First-principles data

[EAM (force field)] tetragonal AlCu₂Ti (P4mm) (remark: doubtful: it relaxed to a cell whose proportions differ from the given one's by over 8%): elastic constant C11 = 61.11 GPa, elastic constant C12 = 80.42 GPa, elastic constant C13 = 72.93 GPa, elastic constant C33 = 99.48 GPa, elastic constant C44 = 47.49 GPa
[HSE06 hybrid DFT] tetragonal Br₄ClCsPb₂ (I4/mcm): calculated least direct gap = 4.32 eV
[r2SCAN meta-GGA] monoclinic GeIrNi₂PtSi₃ (Pm), 1/1 superlattice (remark: doubtful: it includes the strain energy of another functional's geometry): formation energy = -0.5 eV per atom
[DFT (PBEsol)] trigonal Al₃AsSb₂ (P3m1), uniaxial strain ∥ [0001]: +3%: lowest optical phonon at the zone centre (negative if imaginary) = 46.87 cm⁻¹, mean lattice thermal conductivity at 300 K = 27.55 W/(m K), lattice thermal conductivity across the c axis at 300 K = 29.86 W/(m K), lattice thermal conductivity along the c axis at 300 K = 22.93 W/(m K), mean lattice thermal conductivity at 300 K with a single isotope of each element = 28.01 W/(m K)
[HSE06 hybrid DFT] trigonal Ca₅I₂Se₄ (P-3m1): calculated least direct gap = 3.95 eV
[DFT (PBEsol)] orthorhombic Si₄TiZr (F222): lattice constant a = 4.922 Å, lattice constant b = 8.418 Å, lattice constant c = 8.726 Å
[r2SCAN meta-GGA] cubic Be₃Re (Pm-3m): volume = 10 Å³ per atom
[r2SCAN meta-GGA] monoclinic AsF₄Li (C2): density = 2.81 g/cm³, energy above competing phases = 58 meV/atom
[DFT (PBE)] RuGa3 (P42/mnm): calculated least direct gap = 0.71 eV
[r2SCAN meta-GGA] Ba3SrCuO5 (Imm2): density = 5.93 g/cm³, energy above competing phases = 28 meV/atom, cohesive energy = 5.03 eV/atom
[r2SCAN+U] Ba3Co3O8 (P21/m): volume = 14 Å³ per atom
[DFT (PBEsol)] full-Heusler AlRu₂Ti, fixed WRu₂Al cell: resistivity at 300 K = 24 μΩ cm